DFT results

## trigonal NaCoCrF₆ in P3̄1c, #163
r2SCAN+U shifted to the HSE06 gap results
refractive index at 589 nm (across c): 1.52
refractive index at 589 nm (along c): 1.47

## rhombohedral BaNpCl₆ in R3̄, #148
r2SCAN+rVV10 shifted to the HSE06 gap results
refractive index at 589 nm (across c): 1.77
refractive index at 589 nm (along c): 1.76

## CrAsSe3 in Pnma
r2SCAN+rVV10 shifted to the HSE06 gap results
refractive index at 589 nm (along a): 3.96
refractive index at 589 nm (along b): 4.53
refractive index at 589 nm (along c): 4.19

## trigonal HgNpVI₆ in P312, #149
r2SCAN+U+rVV10 shifted to the HSE06 gap results
refractive index at 589 nm (across c): 2.19
refractive index at 589 nm (along c): 2.17

## K3Bi2ScS6 in C2/m
r2SCAN+rVV10 shifted to the HSE06 gap results
refractive index at 589 nm (perpendicular to the ab plane): 2.57
refractive index at 589 nm (along a): 3.00
refractive index at 589 nm (along b): 3.01

## monoclinic Pd(NH₃)₄Cl₂·4NH₃ in P2₁/c, #14
r2SCAN+rVV10 shifted to the HSE06 gap results
refractive index at 589 nm (at 4° from a): 1.58
refractive index at 589 nm (along b): 1.59
refractive index at 589 nm (nearly perpendicular to the ab plane): 1.60

## triclinic AlSn₄Se₆ in P1, #1
r2SCAN+rVV10 shifted to the HSE06 gap results
refractive index at 589 nm (at 13° from a): 3.49
refractive index at 589 nm (at 27° from c): 3.50
refractive index at 589 nm (at 22° from b): 4.14

## triclinic Nb₈O₃(PO₄)(P₂O₇)₇ in P1, #1
r2SCAN shifted to the HSE06 gap results
refractive index at 589 nm (at 34° from a): 1.52
refractive index at 589 nm (at 5° from b): 1.66
refractive index at 589 nm (nearly perpendicular to the ab plane): 1.74

## monoclinic NaCa₂BiCl₈ in P2/m, #10
r2SCAN+rVV10 shifted to the HSE06 gap results
refractive index at 589 nm (at 33° from c): 1.86
refractive index at 589 nm (at 33° from a): 1.86
refractive index at 589 nm (along b): 1.89

## monoclinic Ba₂Ag₂USe₅ in C2/m, #12
r2SCAN+rVV10 shifted to the HSE06 gap results
refractive index at 589 nm (at 9° from a): 2.63
refractive index at 589 nm (at 49° from c): 2.72
refractive index at 589 nm (at 33° from b): 2.75

## Mn2Ta2O7 in C2/m
r2SCAN+U shifted to the HSE06 gap results
refractive index at 589 nm (at 3° from a): 1.93
refractive index at 589 nm (nearly perpendicular to the ab plane): 1.97
refractive index at 589 nm (along b): 2.00

## monoclinic SrFeOS in P2₁/m, #11
r2SCAN shifted to the HSE06 gap results
refractive index at 589 nm (along b): 2.21
refractive index at 589 nm (at 17° from a): 2.22
refractive index at 589 nm (at 10° from c): 2.28